Calculated properties

kutnohorite CaMn(CO3)2 by PBEsol+U+V (U and V by linear response) => maximum atomic moment m_max within PBEsol+U+V 4.30 Bohr magnetons
CdP2O6 [P-31m] by HSE => calculated electronic band gap 6.13 eV